WC run on Mg4Co in I4/m finished: mean density of states in a window of roughly ±0.2 eV centred on EF = 0.417 states/eV per atom
PBEsol+U run on Eu2Pd2Ag in C2/c finished: mean density of states in a window of roughly ±0.2 eV centred on EF = 0.335 states/eV per atom, spin polarization around the Fermi energy = 20.51 %, maximum spin magnetic moment on a single atom = 6.750 μ_B
DFT (PBEsol) run on YCo2BGe, thin film exposing the (100) face, ~7 Å thick, indexed on the ordered crystal's axes, outermost Co replaced by Pt finished: mean density of states in a window of roughly ±0.2 eV centred on EF = 0.530 states/eV per atom
r2SCAN+rVV10 run on USi3 in Pm-3m finished: mean density of states in a window of roughly ±0.2 eV centred on EF = 0.674 states/eV per atom, Fermi velocity averaged over the Fermi surface = 4.702 10⁵ m/s
vdW-DF3-opt1 run on V3Ni2 in I4/mmm, ε = +2% along [001], all other strain components zero finished: mean density of states in a window of roughly ±0.2 eV centred on EF = 0.918 states/eV per atom, elastic strain energy = 5.383 meV per atom, uniaxial stress (tension positive) = 7.398 GPa
r2SCAN meta-GGA run on (0001)-oriented VPt3 surface in P6_3/mmc, 8.9-Å-thick slab finished: mean density of states in a window of roughly ±0.2 eV centred on EF = 0.835 states/eV per atom, spin polarization around the Fermi energy = 46.35 %, maximum spin magnetic moment on a single atom = 1.750 μ_B
DFT-LDA run on ScPdCu3Ni in R3m, +1% (0001) biaxial strain finished: mean density of states in a window of roughly ±0.2 eV centred on EF = 0.441 states/eV per atom
DFT-LDA run on Au2AgSn4 in R-3m finished: mean density of states in a window of roughly ±0.2 eV centred on EF = 0.410 states/eV per atom